Calculated properties

| Formula | Space group | Functional | Result |
|---|---|---|---|
| tetragonal FrLiHgSe2 | I-4m2 | PBEsol | unit cell volume 281.5 Å³; number of formula units Z 2 |
| rhombohedral TaV2C2 | R-3m | PBEsol | cell volume (hexagonal axes) 163.2 Å³; number of atoms in the cell 15; volume per atom 10.88 Å³ |